monoclinic O2Si in C2/c by r²SCAN => mean atoms-in-molecules (AIM) charge on Si 3.37 e, mean atoms-in-molecules (AIM) charge on O -1.69 e
orthorhombic GaNi6Ru in Fmmm by r²SCAN => occupation n_3d per Ni atom 8.8, centre of gravity of the occupied Ni 3d states with respect to the Fermi energy -2.20 eV, occupation n_4d per Ru atom 7.4, centre of gravity of the occupied Ru 4d states with respect to the Fermi energy -2.96 eV, occupation n_4s per Ga atom 1.2, centre of gravity of the occupied Ga 4s states with respect to the Fermi energy -7.93 eV
Hf8Co4As3P in Cm by PBEsol+DMFT => max. long-lived d moment (PM state) 0.127 Bohr magnetons, largest instantaneous d-shell magnetic moment 1.438 Bohr magnetons, effective mass enhancement 1.123
Ba3SrTe2O9 in P-3m1 by r²SCAN => mean Ba Bader volume 24.3 Å³, mean Sr Bader volume 14.9 Å³, mean Te Bader volume 10.9 Å³, mean O Bader volume 14.6 Å³